formula	space group	theory	result	lab value
La3MnAlS7	P63	r²SCAN	mean linear CTE at 300 K 10.7 ppm/°C; mean α_L (300–1000 K) 11.3 ppm/°C; mean linear CTE at 300 K (full QHA) 11.4 ppm/°C; mean Gruneisen coefficient γ(300 K) 1.14; (∂P/∂T)_V at 300 K 1.9 MPa/K; zero-point lattice expansion ΔV/V 0.46 % of volume	-
jacobsite (MnFe2O4)	-	r2SCAN+U	mean linear CTE at 300 K 6.4 ppm/°C; mean α_L (300–1000 K) 7.8 ppm/°C; mean linear CTE at 300 K (full QHA) 6.5 ppm/°C; mean Gruneisen coefficient γ(300 K) 1.10; (∂P/∂T)_V at 300 K 3.2 MPa/K; zero-point lattice expansion ΔV/V 0.71 % of volume	linear thermal expansion coefficient 12.5 10⁻⁶/K (298 to 1073 K)
CrB4	Pnnm	r²SCAN	mean linear CTE at 300 K 5.1 ppm/°C; mean α_L (300–1000 K) 7.6 ppm/°C; mean linear CTE at 300 K (full QHA) 5.2 ppm/°C; electronic contribution to the CTE 0.1 ppm/°C; mean Gruneisen coefficient γ(300 K) 1.28; (∂P/∂T)_V at 300 K 4.0 MPa/K	-
rock-salt HfC	Fm-3m	r²SCAN	mean linear CTE at 300 K 5.6 ppm/°C; mean α_L (300–1000 K) 6.6 ppm/°C; mean linear CTE at 300 K (full QHA) 5.7 ppm/°C; mean Gruneisen coefficient γ(300 K) 1.61; (∂P/∂T)_V at 300 K 4.0 MPa/K; zero-point lattice expansion ΔV/V 0.52 % of volume	linear thermal expansion coefficient 6.4 10⁻⁶/K (cubic, 298 to 1273 K)